crystal & space group & system & theory & remark & result \\
\hline
AsKSn & P6₃mc & (11-20) facet & r2SCAN+rVV10 & - & surface energy 0.62 J/m2 \\
Ba₂CCo₂Ge₂ & P-1 & - & r2SCAN meta-GGA & - & states at the Fermi level per eV per atom of its element (Ba 5d) 0.36; states at the Fermi level per eV per atom of its element (Co 3d) 0.66; states at the Fermi level per eV per atom of its element (Ge 4s) 0.013; states at the Fermi level per eV per atom of its element (Ge 4p) 0.39; states at the Fermi level per eV per atom of its element (C 2p) 0.18 \\
PdTe₃Y₂ & Pnma & - & r2SCAN with spin–orbit coupling & - & valence spin splitting 0.00 meV; valence spin splitting coefficient α 0.00 eV Å; conduction spin splitting 0.00 meV; conduction spin splitting coefficient α 0.00 eV Å \\
Zr3Au4Ge2 & P-62m & - & r2SCAN meta-GGA & - & mean interband ε2 from 800 to 2500 nm 23 \\
B₂NbTi & Amm2 & - & r2SCAN meta-GGA & - & nearest neighbours (B–B) 1.84 Å; nearest neighbours (Ti–B) 2.38 Å; nearest neighbours (Nb–B) 2.39 Å \\
BaMo₄O₁₆P₂ & I-42m & substitutional fluorine impurity at the oxygen site, site 8i at 0.14 0.14 0.22 & r2SCAN with HSE06 band edges & further charges may be stable & emission width at 300 K (electron capture at charge +1) 0.61 eV \\
F₆GaMnTl & P312 & - & r2SCAN+U & - & formation energy -2.73 eV/atom \\
amorphous Ge30Se42Te28 & - & - & r2SCAN meta-GGA & a learned potential made the glass & static dielectric constant 13.903 \\
Mg3Ag4In2 & P-3m1 & - & r2SCAN meta-GGA & - & formation energy -0.15 eV/atom \\
B₆O₁₆Si₂Sr₃ & P-1 & electron carriers & HSE06 with spin–orbit coupling & - & Seebeck coefficient at 900 K (doping 1e+18 per cm³) -559 μV/K; Seebeck coefficient at 900 K (doping 1e+19 per cm³) -362 μV/K; Seebeck coefficient at 900 K (doping 1e+20 per cm³) -180 μV/K; Seebeck coefficient at 900 K (doping 1e+21 per cm³) -80 μV/K \\
F₈Mn₃Zn & C222 & - & r2SCAN+U & - & magnetic moment 0.42 μB/atom \\
BiSb3O9 & P21/m & - & r2SCAN meta-GGA & - & calculated band gap 2.72 eV \\
InP (110) contacted by PtSi & - & - & r2SCAN meta-GGA & - & interface energy 0.79 J/m² \\
Cl₆Li₂NaNp & R3 & - & r2SCAN+U & - & magnetic moment 0.40 μB/atom \\
chalcopyrite GaInP₂ & - & phosphorus antisite on the gallium site & r2SCAN with HSE06 band edges & - & unpaired electrons (charge +2) 0.00; unpaired electrons (charge +1) 1; unpaired electrons (charge 0) 0.00; unpaired electrons (charge -1) 1 \\
Hg₃MgTe₄ & R3m & - & r2SCAN meta-GGA & - & formation energy -0.40 eV/atom \\
Sc3RuIr2Ge3 & Amm2 & 99Ru Mössbauer spectrum & r2SCAN meta-GGA & - & isomer shift against Ru metal (Ru) -0.39 mm/s; quadrupole coupling (Ru) 0.58 mm/s; field gradient Vzz (Ru) 7.49 ×10²¹ V/m²; field gradient's asymmetry (Ru) 0.27 \\
β-B₂O₃ & - & substitutional nitrogen impurity at the oxygen site, site 8b at 0.21 0.13 0.35 & HSE06 hybrid DFT & further charges may be stable & transition level above valence band (0/-1) 3.11 eV; transition level below conduction band (0/-1) 7.53 eV \\
In₂P₄Sr₃ & Pnnm & neutral indium monovacancy, In-rich & r2SCAN+rVV10 & ends as P on In's site beside a vacancy of P & unrelaxed formation energy 4.39 eV; change of net moment 1 μB \\
W (110) on Sr-ended SrZrO₃ (101) & - & - & r2SCAN+rVV10 & - & spacing 2.34 Å \\
Ca2AsI & R-3m & - & DFT-LDA & - & calculated smallest direct gap 1.541 eV \\
BBeHf & P-6m2 & - & r2SCAN meta-GGA & - & mean Bader charge (Hf) 1.66 e; mean Bader charge (Be) 1.23 e; mean Bader charge (B) -2.89 e \\
F₇Mn₂ & C2/c & - & r2SCAN+U+rVV10 & - & magnetic moment 0.00 μB/atom \\
Cu₄HoNi & P-6m2 & - & r2SCAN meta-GGA & - & volume 14.0 Å³/atom \\
Sn₃SrZn₃ & R-3m & - & r2SCAN meta-GGA & - & formation energy -0.19 eV/atom \\
C₁₀H₈N₂S & P-1 & - & r2SCAN+rVV10 shifted to the HSE06 gap & - & refractive index at long wavelengths 1.88; electronic permittivity 3.52; refractive index at 589 nm 1.94; birefringence at long wavelengths 0.379; birefringence at 589 nm 0.434; Abbe number 19 \\
Ag₄Ga₃InLa₂ & P-4m2 & - & r2SCAN meta-GGA & - & permittivity at 633 nm (ε1) -6.6; permittivity at 633 nm (ε2) 13 \\
AgAuPt₂Zr₈ & I4/mmm & -2.4% biaxial strain in the (100) plane & r2SCAN meta-GGA & - & lattice constant c 21.68 Å; density 9.776 g/cm³; mean distance to the nearest neighbour 2.873 Å; shortest distance from Au to its first shell of neighbours 2.922 Å; longest distance from Au to its first shell of neighbours 3.343 Å; strain normal to the (100) plane 2.703 % \\
low-temperature GeS₂ & Fdd2 & (111) facet, S termination above Ge and S, from the bulk band edges & r2SCAN+rVV10 & - & surface ionization energy 6.74 eV \\
AsLa₄NP₂ & Cmcm & - & r2SCAN+rVV10 shifted to the HSE06 gap & - & refractive index at 589 nm (along a) 3.29; refractive index at 589 nm (along b) 3.51; refractive index at 589 nm (along c) 3.82 \\
amorphous 49.3Al₂O₃-50.7MgO (mol%) & - & - & r2SCAN meta-GGA & a learned potential made the glass & static dielectric constant 7.857 \\
GeHfRh₂ & Cmcm & - & r2SCAN meta-GGA & - & reflectance (450 nm) 46 %; reflectance (550 nm) 43 %; reflectance (633 nm) 46 %; reflectance (650 nm) 47 % \\